Calculated properties

With GGA-PBEsol, we obtain for Fe_Ir (site 2 of 2) in Ir3 Ru1 (I4/mmm) (sublattice concentration 1/24) (remark: doubtful) a substitutional energy of 0.05 eV. Calculations on Ge_Pt in fluorite-type PtAl2 (sublattice concentration 1/16) with HSE (remark: doubtful) yield a substitutional energy of 2.09 eV. Calculations on Cd_V in L12 VPd3 (sublattice concentration 1/8) with r²SCAN+D3(BJ)-ATM (remark: doubtful: it includes the strain energy of another functional's geometry) yield a substitutional energy of -0.46 eV. Calculations on Se_P (site 1 of 2) in Ir2 La1 O2 P2 Y1 (P4mm) (sublattice concentration 1/8) with PET-MAD-S 1.6 (machine-learned potential) yield a substitutional energy of 1.24 eV.